Calculated properties

When Ra3IrC3N3 [P63/m] is calculated with r²SCAN, the electric field gradient (EFG) Vzz at radium nuclei is 22.7 ×10²¹ V/m², the asymmetry parameter of the electric field gradient at Ra is 0.35, the asymmetry parameter of the electric field gradient at C is 0.12, the electric field gradient (EFG) Vzz at nitrogen nuclei is -3.29 ×10²¹ V/m² and the asymmetry parameter of the electric field gradient at N is 0.91. We ran r2SCAN+rVV10 shifted to the HSE06 gap on In3ICl2 [I4/mmm] and found that its real part of the refractive index at 589 nm with the electric field perpendicular to c is 2.98 and its real part of the refractive index for E ∥ c at 589 nm is 2.78. We ran HSE06 on the (100) surface of BiSbTe3 [P21/m] (ending in Te over SbTe, from the bulk band edges) and found that its surface electron affinity is 4.42 eV. When Y2Ni2Hg [Immm] is calculated with r²SCAN, the r2SCAN full-QHA average linear CTE at 300 K is 14.5 10⁻⁶/K and the fraction of the positive contribution to thermal expansion canceled by modes with negative Grüneisen parameters at 300 K (r2SCAN) is 0.00 %. We ran r²SCAN on In8GaBi2 [C2/m] and found that its CIELAB lightness L* is 92, its a* value is 0.00, its colour coordinate b* is 0.00 and its chroma C* is 0.00. We ran r²SCAN on amorphous Al0.6Si0.4O0.38N0.88 on GaSb (remark: a learned potential made the glass; this method failed its lab check) and found that its density of the insulating layer is 2.814 g/cc and its ion-clamped dielectric constant of the insulator is 3.529. We ran r²SCAN on LiGe [I41/a] and found that its plasma frequency is 1.17 eV, its root-mean-square Fermi velocity is 4.05 ×10⁵ m/s, its figure of merit ρ0λ is 156 ×10⁻¹⁶ Ω m², its minimum plasma frequency is 1.09 eV, its Drude plasma energy (maximum over directions) is 1.20 eV and its product of bulk resistivity and mean free path (ρ0λ) along the optimal axis is 147 ×10⁻¹⁶ Ω m². When In3Rh3Mg [R-3m] is calculated with r²SCAN, the logarithmic volume derivative of the magnetic moment is 2.46 and the modulus of hydrostatic compression is 132 GPa. We ran r²SCAN on Al16Pd7Ti6 [Fm-3m] and found that its R at λ = 450 nm is 50 %, its R at λ = 550 nm is 56 %, its R at λ = 633 nm is 56 % and its R at λ = 650 nm is 56 %. When negative charge carriers (e⁻) in Al3GaP4 [P-43m] is calculated with HSE06 + SOC, the Seebeck coefficient at 300 K and a carrier concentration of 1e+18 cm⁻³ is -493 μV K⁻¹, the Seebeck coefficient at 300 K and a carrier concentration of 1e+19 cm⁻³ is -297 μV K⁻¹, the Seebeck coefficient at 300 K and a carrier concentration of 1e+20 cm⁻³ is -120 μV K⁻¹ and the Seebeck coefficient at 300 K and a carrier concentration of 1e+21 cm⁻³ is -35 μV K⁻¹. We ran r²SCAN on Ni6Ti5Zr [Cmmm] and found that its (ρλ)_max (worst transport axis) is 44.2 ×10⁻¹⁶ Ω m². We ran PET-OMat-S (machine-learned potential) on PdNiCo2Fe [P1] and found that its relative energy vs. the P-1 ordering with 80% heteroatomic pairs is 6.738 meV per atom. We ran r2SCAN+rVV10 on RhTl2KBr6 [P21/c] and found that its calculated Eg (direct) is 1.61 eV and its bandgap calculated with spin–orbit coupling (SOC) is 1.41 eV. We ran r²SCAN on the (10-11) surface plane of ScY3Ca3S8 [R-3m] (terminated by half a layer of CaY2 over 4 S) and found that its surface energy γ̄ (mean of top and bottom surfaces) is 1.21 J/m2 and its mean tensile surface stress τ (in-plane average) is -0.1 N/m. When VFeO4-II is calculated with r2SCAN+U, the √⟨u_a²⟩ of O at 298 K is 0.086 Å, the root mean square displacement (RMSD) of O along the crystallographic b axis at 298 K is 0.085 Å and the root mean square atomic displacement (O, ∥ c, 298 K) is 0.085 Å. When Pt2MgY2 [Immm] is calculated with r²SCAN, the bandgap calculated with spin–orbit coupling (SOC) is 0.00 eV. When N on O's site in rhombohedral LaAlO3 [R-3c] is calculated with HSE06 (remark: further charges may be stable), the ZPL position for electron capture by a center of charge 0 is 3.47 eV, the E_rel (e⁻ capture at q = 0) is 1.06 eV, the average phonon energy for electron capture in charge state 0 is 63 meV, the Huang–Rhys factor S (lower bound, electron capture, q = 0) is 16.7, the classical barrier for nonradiative electron capture in the 0 charge state is 1.38 eV and the vertical emission energy for radiative electron capture by the 0 state is 2.41 eV. We ran r2SCAN + SOC on valence-band holes in MgAg2SiS4 [I-4] and found that its Seebeck coefficient at 900 K and a carrier concentration of 1e+18 cm⁻³ is 790 μV K⁻¹, its Seebeck coefficient at 900 K and a carrier concentration of 1e+19 cm⁻³ is 592 μV K⁻¹, its Seebeck coefficient at 900 K and a carrier concentration of 1e+20 cm⁻³ is 394 μV K⁻¹ and its Seebeck coefficient at 900 K and a carrier concentration of 1e+21 cm⁻³ is 199 μV K⁻¹. We ran r2SCAN with HSE06 band edges on a native O interstitial in rock-salt CaO and found that its number of unpaired spins in charge state +1 is 1, its number of unpaired spins in charge state 0 is 0.00 and its number of unpaired spins in charge state -2 is 0.00. We ran r²SCAN on Sn7Au2Ca [I4/mmm] and found that its calculated density is 8.005 g/cc, its mean NN distance is 2.998 Å, its unit-cell parameter a is 4.702 Å, its cell parameter along the c axis is 23.74 Å and its average distance from the Au site to its 8 nearest neighbors is 2.917 Å. We ran LDA on ZrTe [P4/nmm] (+1.2% (001) biaxial strain) and found that its lowest zone-center optical phonon frequency (negative if imaginary) is 60.22 1/cm. When Mg6TiO8 [Fm-3m] is calculated with r2SCAN+rVV10, the enthalpy of formation is -3.08 eV/atom. We ran r2SCAN with HSE06 band edges on the AlAs(110)/K interface (remark: this method failed a lab check: a barrier's change between two contacts on one III–V crystal; this method failed a lab check: a barrier's change between two nitrides or other such compounds on Si or Ge) and found that its φBn is 0.70 eV and its φBp is 1.30 eV. When Ga4YLa3 [P4/mmm] is calculated with r²SCAN, the Im ε_inter at ħω = 0.5 eV is 21, the Im ε_inter at ħω = 0.75 eV is 37, the Im ε_inter at ħω = 1 eV is 43, the Im ε_inter at ħω = 1.25 eV is 44, the Im ε_inter at ħω = 1.5 eV is 38 and the Im ε_inter at ħω = 2 eV is 25. We ran r2SCAN with HSE06 band edges on interstitial In in Bi3InO6 [R-3] (in the growth that favours it most) (remark: further charges may be stable) and found that its E_form at the VBM (q = +3) is -2.67 eV and its E_form at the VBM (q = +1) is 1.28 eV. When Y3O2Cl [P63/mmc] is calculated with r²SCAN, the calculated density is 5.52 g/cc, the formation energy with respect to competing phases is 305 meV per atom, the E_coh per atom is 5.71 eV/atom and the electronic density of states at the Fermi level N(EF) is 0.14 per eV per atom. When a Hf0.7Sr0.3O1.7 gate dielectric on SiGe is calculated with dielectric-dependent PBE0 (remark: a learned potential made the glass; this method failed its lab check), the calculated gate dielectric bandgap is 6.070 eV. We ran r²SCAN on Al9Fe3Ca2 [C2/c] and found that its volume is 16.8 Å³/atom. We ran r²SCAN on Fr3WH7 [Fmm2] and found that its volume is 20.1 Å³/atom. We ran HSE06 + SOC on negative charge carriers (e⁻) in MgGeF6 [R-3] and found that its Seebeck coefficient at 900 K and a carrier concentration of 1e+18 cm⁻³ is -577 μV K⁻¹, its Seebeck coefficient at 900 K and a carrier concentration of 1e+19 cm⁻³ is -380 μV K⁻¹ and its Seebeck coefficient at 900 K and a carrier concentration of 1e+20 cm⁻³ is -192 μV K⁻¹. We ran HSE06 on AuBaO2 [P63/mmc] and found that its calculated bandgap is 0.58 eV. When the (01-12) surface plane of CaCN2 [R-3m] is calculated with HSE06, as a correction to r2SCAN+rVV10, the surface ionisation energy calculated with HSE06 is 5.41 eV and the surface electron affinity (EA) from the HSE06 hybrid functional is 0.55 eV.